Computed values

Task: estimate the r2SCAN with HSE06 band edges result for the N_{O} defect in β-Bi2O3 (4d site at (0, 0.5, 0.4)).
Answer: unpaired electrons (charge +2) 1, unpaired electrons (charge +1) 0.00 and unpaired electrons (charge -1) 0.00